According to HSE06+SOC, AlB2-type hafnium diboride (space group No. 191) has a undoped Seebeck coefficient (a, 300 K) of -10 μV/K, a undoped Seebeck coefficient (a, 600 K) of -20 μV/K, a undoped Seebeck coefficient (a, 900 K) of -29 μV/K, a undoped Seebeck coefficient (c, 300 K) of -10 μV/K, a undoped Seebeck coefficient (c, 600 K) of -20 μV/K and a undoped Seebeck coefficient (c, 900 K) of -30 μV/K. According to r²SCAN+SOC, BaCaZnSb2 (space group Cmc21) (remark: The undoped crystal's own electrons and holes change the coefficient by 10 μV/K or more up to 10¹⁸ per cm³ at 300 K, up to 10¹⁹ at 600 K and up to 10¹⁹ at 900 K, and the second set's often at heavier doping and lower temperature too. Those values, of which some even have their sign reversed, hang on the gap, and on giving electrons and holes the same relaxation time. r2SCAN usually makes a gap too narrow. HSE06 gives these bands a gap of 0.36 eV) has a undoped Seebeck coefficient (c, 300 K) of 280 μV/K, a undoped Seebeck coefficient (c, 600 K) of 176 μV/K and a undoped Seebeck coefficient (c, 900 K) of 149 μV/K. According to HSE06+SOC, Ca5As4 (space group Cmce) has a undoped Seebeck coefficient (600 K) of -41 μV/K and a undoped Seebeck coefficient (900 K) of -85 μV/K. According to HSE, half-Heusler ErAuSn (space group F-43m) has a undoped Seebeck coefficient (300 K) of 10 μV/K, a undoped Seebeck coefficient (600 K) of 1 μV/K and a undoped Seebeck coefficient (900 K) of 0 μV/K. At the r²SCAN+SOC level, rhombohedral ordered CdTe0.25S0.75 (space group No. 160) (remark: The undoped crystal's own electrons and holes change the coefficient by 10 μV/K or more up to 10¹⁹ per cm³ at 300 K, up to 10¹⁹ at 600 K and up to 10²⁰ at 900 K, and the second set's often at heavier doping and lower temperature too. Those values, of which some even have their sign reversed, hang on the gap, and on giving electrons and holes the same relaxation time. r2SCAN usually makes a gap too narrow. HSE06 gives these bands a gap of 0.37 eV) shows a undoped Seebeck coefficient (a, 600 K) of 0 μV/K, a undoped Seebeck coefficient (a, 900 K) of -14 μV/K, a undoped Seebeck coefficient (c, 300 K) of -187 μV/K, a undoped Seebeck coefficient (c, 600 K) of -191 μV/K and a undoped Seebeck coefficient (c, 900 K) of -191 μV/K. At the HSE06+SOC level, Sb4S3 (space group R-3m) shows a undoped Seebeck coefficient (a, 300 K) of 26 μV/K, a undoped Seebeck coefficient (a, 600 K) of 40 μV/K and a undoped Seebeck coefficient (a, 900 K) of 39 μV/K. According to HSE06+SOC, orthorhombic ZrTi2N4 (space group No. 63) has a undoped Seebeck coefficient (a, 300 K) of -46 μV/K, a undoped Seebeck coefficient (a, 600 K) of -69 μV/K, a undoped Seebeck coefficient (a, 900 K) of -77 μV/K, a undoped Seebeck coefficient (b, 300 K) of -11 μV/K, a undoped Seebeck coefficient (b, 600 K) of -21 μV/K and a undoped Seebeck coefficient (b, 900 K) of -22 μV/K. At the HSE06+SOC level, trigonal SrMg2Bi2 (space group No. 164) shows a undoped Seebeck coefficient (300 K) of -603 μV/K, a undoped Seebeck coefficient (600 K) of -204 μV/K and a undoped Seebeck coefficient (900 K) of -120 μV/K. At the HSE06+SOC level, hexagonal NaSrAs (space group No. 189) shows a undoped Seebeck coefficient (a, 900 K) of -814 μV/K and a undoped Seebeck coefficient (c, 900 K) of -471 μV/K. At the HSE06+SOC level, monoclinic AgZn2GaSe4 (space group No. 6) shows a undoped Seebeck coefficient (300 K) of -537 μV/K, a undoped Seebeck coefficient (600 K) of -304 μV/K and a undoped Seebeck coefficient (900 K) of -221 μV/K. According to HSE06+SOC, Ta2PdSe2S4 (space group C2/m) has a undoped Seebeck coefficient (300 K) of -21 μV/K, a undoped Seebeck coefficient (600 K) of -13 μV/K and a undoped Seebeck coefficient (900 K) of -6 μV/K. At the r²SCAN+SOC level, monoclinic ordered BaTe0.2S0.8 (space group No. 12) shows a undoped Seebeck coefficient (best conducting, 900 K) of -212 μV/K, a undoped Seebeck coefficient (second, 900 K) of -1083 μV/K and a undoped Seebeck coefficient (third, 900 K) of -1155 μV/K.